Simulation summary

With HSE06+SOC, we obtain for positive charge carriers (holes) in Zn$_2$SiS$_4$ (#121) a Seebeck coefficient at 600 K (doping 1e+18 per cm³) of 716 μV/K, a Seebeck coefficient at 600 K (doping 1e+19 per cm³) of 518 μV/K, a Seebeck coefficient at 600 K (doping 1e+20 per cm³) of 328 μV/K and a Seebeck coefficient at 600 K (doping 1e+21 per cm³) of 170 μV/K.